DFT results

## AuPd₃ (Cmmm, No. 65), P = 6 GPa
r2SCAN results
maximum first-shell bond length around gold: 2.775 Å
change in cell volume: -3.080 %